Calculations on K8FeSb7S16 (space group C2) with HSE06 hybrid DFT yield a theoretical band gap with spin-orbit coupling of 1.84 eV.

Calculations on HgSn2As2 (space group R-3m, #166) with r2SCAN+rVV10 yield a theoretical band gap with spin-orbit coupling of 0.00 eV.

With r2SCAN meta-GGA, we obtain for CaLaIrGa (space group Amm2) a theoretical band gap with spin-orbit coupling of 0.00 eV.

Calculations on Ir2Zn (space group P-3m1, #164) with r2SCAN meta-GGA yield a theoretical band gap with spin-orbit coupling of 0.00 eV.